SrPdIn$_{2}$ (Cmcm, #63) | r2SCAN | formation energy per atom: -0.7 eV atom⁻¹
SrTiTeO$_{6}$ (P312, #149) | r2SCAN | formation energy per atom: -2.5 eV atom⁻¹
SbF$_{3}$ (Cmcm, #63) | LDA (remark: doubtful: it includes the strain energy of another functional's geometry) | formation energy per atom: -2.5 eV atom⁻¹ [measured: SbF3 (orthorhombic, Ama2): formation enthalpy = -915.5 kJ/mol (298 K)]
tetragonal zircon BiVO$_{4}$ | r2SCAN | formation energy per atom: -2.1 eV atom⁻¹